Crystal & Symmetry & Functional & Result \\
\hline
MgHfIrPd & F$\bar{4}$3m & r²SCAN & states at the Fermi level per eV per atom of its element (Hf 5d) 0.60; states at the Fermi level per eV per atom of its element (Ir 5d) 0.35; states at the Fermi level per eV per atom of its element (Pd 4d) 0.25 \\
Ni$_{3}$Al & Pmmn & r²SCAN & states at the Fermi level per eV per atom of its element (Ni 3d) 1.00; states at the Fermi level per eV per atom of its element (Al 3p) 0.22 \\
Ca$_{3}$CuAg$_{3}$ & C2/m & r²SCAN & states at the Fermi level per eV per atom of its element (Ca 3d) 0.49; states at the Fermi level per eV per atom of its element (Cu 3d) 0.060; states at the Fermi level per eV per atom of its element (Ag 4d) 0.030 \\
Y$_{3}$CuSn$_{2}$ & Pnma & r²SCAN & states at the Fermi level per eV per atom of its element (Y 4d) 0.84; states at the Fermi level per eV per atom of its element (Cu 3d) 0.091; states at the Fermi level per eV per atom of its element (Sn 5s) 0.008; states at the Fermi level per eV per atom of its element (Sn 5p) 0.22 \\